DFT results

monoclinic Ti₂Se₃ (space group P2₁/m) | r²SCAN | energy above the ground-state hull: 0.0 meV/atom | cohesive energy of the solid: 4.75 eV per atom | total density of states (TDOS) at EF: 0.40 per eV per atom | band value of the electronic specific heat coefficient: 4.65 mJ/(mol K²) | density: 5.30 g/cm3